Simulation summary

| Compound | Symmetry | Theory | Result |
|---|---|---|---|
| NbTaSc2O8 | P-1, triclinic | r²SCAN | cell volume V 142.6 Å³; number of atoms in the cell 12 |
| BiHgCa | P-62m, hexagonal | MACE-MPA-0 (machine-learned potential) | cell volume V 277.9 Å³; number of formula units Z 3 |